GGA-PBEsol run on LiRuP₂O₆ [No. 146] (remark: doubtful) finished: unit cell volume (hexagonal axes) = 508.6 Å³, number of atoms in the cell = 30, volume per atom = 16.95 Å³
r²SCAN run on CuGaAl2O5 [P3m1] finished: unit cell volume = 89.01 Å³, number of atoms in the cell = 9, volume per atom = 9.890 Å³
r2SCAN+SOC run on Al6GaP3As4 [R3m] finished: unit cell volume (hexagonal axes) = 916.8 Å³, number of atoms in the cell = 42
r2SCAN+rVV10 run on Rb₃AsTe₃ [No. 15] finished: unit cell volume = 2242 Å³, number of formula units Z = 8
SevenNet-l3i5 (machine-learned potential) run on perovskite barium tin oxide finished: unit cell volume = 73.43 Å³, number of atoms in the cell = 5, volume per atom = 14.69 Å³
r²SCAN run on YNiGe₃ [No. 107] finished: unit cell volume (Z = 2) = 177.8 Å³
r²SCAN run on Pd7Te [Fm-3m] finished: unit cell volume (Z = 4) = 501.4 Å³, volume per atom = 15.67 Å³
HSE run on Sr3PdAs4 [Immm] finished: unit cell volume (16 atoms) = 436.4 Å³
SevenNet-0 (machine-learned potential) run on NaBaTi₂O₆ [No. 123] finished: unit cell volume (Z = 1) = 125.0 Å³
OFR2 run on K₂ThSnS₄ [No. 10] finished: unit cell volume = 218.0 Å³, number of formula units Z = 1
GGA-PBEsol run on RbKNaSb [P63mc] finished: unit cell volume (Z = 2) = 308.3 Å³
revPBE+D3 run on orthorhombic germanium(IV) sulfide finished: unit cell volume (Z = 24) = 1765 Å³
PBE0 run on rock-salt lithium chloride [No. 225] finished: unit cell volume (8 atoms) = 133.6 Å³
HSE run on RbSn₂Br₅ [No. 140] finished: unit cell volume = 1118 Å³, number of atoms in the cell = 32
GGA-PBEsol run on CaY₂Te₂Se₂ [No. 10] finished: unit cell volume (Z = 1) = 212.8 Å³
TPSS run on K₂HgTiSe₄ [No. 121] finished: unit cell volume (16 atoms) = 450.6 Å³, volume per atom = 28.16 Å³